Simulation summary

At the r2SCAN level, ZnSnNb2O8 in P2 shows a cell volume V (Z = 1) of 137.5 Å³.
According to PET-MAD-S 1.6 (machine-learned potential), CsRbGe2F6 in #6 has a cell volume (10 atoms) of 210.0 Å³ and a volume per atom of 21.00 Å³.
According to HISS+SOC, Ag2Ni3Zn in P4/mmm (remark: doubtful: it relaxed to a cell whose proportions differ from the given one's by over 8%) has a unit cell volume (Z = 1) of 78.79 Å³.
At the r2SCAN+rVV10 level, the tin selenide Sn3Se5 in #11 shows a unit cell volume (80 atoms) of 2136 Å³.
According to LDA, the copper aluminum oxide CuAlO2 in #99 has a cell volume V (Z = 1) of 40.50 Å³ and a volume per atom of 10.12 Å³.
According to r2SCAN, the lanthanum magnesium rhodium silicide La2MgRh4Si3 in #115 has a volume of the conventional unit cell of 180.2 Å³, a number of formula units Z of 1 and a volume per atom of 18.02 Å³.
At the r2SCAN+D3(BJ) level, C6Br3I3 in #15 shows a unit-cell volume of 1189 Å³, a number of atoms in the cell of 48 and a volume per atom of 24.77 Å³.
According to r2SCAN, intermetallic CaIr5Zn7 in #44 has a volume of the unit cell of 407.4 Å³ and a number of formula units Z of 2.
At the PBEsol level, the cadmium zinc oxide CdZnO2 in #8 shows a unit cell volume of 111.5 Å³ and a number of formula units Z of 2.
At the r2SCAN level, the gallium boride Ga6B in #12 shows a conventional cell volume of 1036 Å³, a number of formula units Z of 8 and a volume per atom of 18.50 Å³.
At the PET-OMAD-S (machine-learned potential) level, the niobium gallium carbide NbGaC2 in #164 shows a cell volume of 101.8 Å³ and a number of atoms in the cell of 8.
At the r2SCAN level, Ga3As2Sb in #119 shows a cell volume (12 atoms) of 297.3 Å³.
At the r2SCAN+U level, Sc11V4O25 in P1 shows a unit-cell volume of 438.8 Å³ and a number of atoms in the cell of 40.
According to PBEsol, the rubidium neodymium oxide RbNdO2 in #166 has a volume of the conventional unit cell (hexagonal axes) of 215.2 Å³, a number of atoms in the cell of 12 and a volume per atom of 17.93 Å³.
According to PBE, the indium aluminum nitride InAl2N3 in #36 has a unit cell volume of 291.8 Å³ and a number of formula units Z of 4.
According to PET-OMAD-S (machine-learned potential), the zinc telluride ZnTe has a cell volume (8 atoms) of 224.1 Å³.